Computed values

Ni3In2S2 shandite; GGA-PBEsol; unit cell volume (hexagonal axes): 328.3 Å³; number of atoms in the cell: 21
TiTaSe4 (C2/m); r2SCAN+rVV10; unit cell volume: 266.5 Å³; number of atoms in the cell: 12; volume per atom: 22.21 Å³
Zr2Ga3Sn (Pmma); r²SCAN; conventional cell volume: 228.8 Å³; number of formula units Z: 2
C14 HfMn2 (P63/mmc); r2SCAN+D4; cell volume V (12 atoms): 188.5 Å³; volume per atom: 15.71 Å³
rhombohedral BaTiO3; GGA-PBEsol; conventional cell volume (hexagonal axes, Z = 3): 192.8 Å³
YPdAsP (P4/nmm); MACE-MPA-0 (machine-learned potential); unit cell volume: 151.5 Å³; number of atoms in the cell: 8; volume per atom: 18.94 Å³
Ba2CaAu (Pmmn); GGA-PBEsol; unit cell volume (Z = 2): 333.5 Å³
Ta4CrMn (P4/mmm); r²SCAN; cell volume: 94.05 Å³; number of atoms in the cell: 6; volume per atom: 15.67 Å³
In2PAs (Ama2); GGA-PBEsol; conventional cell volume: 856.6 Å³; number of formula units Z: 8
Zr3N2 (R-3c); optB86b-vdW; unit cell volume (hexagonal axes, Z = 6): 430.3 Å³
C20H18N2O8 (P-1); r2SCAN+rVV10; volume of the conventional unit cell: 437.8 Å³; number of atoms in the cell: 48
LiBiO3 (R-3); r²SCAN; unit cell volume (hexagonal axes): 374.1 Å³; number of atoms in the cell: 30
Eu3Ir2H12 (P-3m1); r²SCAN; conventional cell volume (Z = 1): 190.1 Å³
K3Ag2NiBr9 (P21/m); r2SCAN+U+rVV10; unit cell volume: 853.5 Å³; number of formula units Z: 2
SrMg4Ga2 (Cmmm); PET-OMAD-S (machine-learned potential); unit cell volume (Z = 2): 326.9 Å³
SrSnWO6 (P312); r2SCAN+D3(BJ)-ATM; unit-cell volume (9 atoms): 129.3 Å³; volume per atom: 14.37 Å³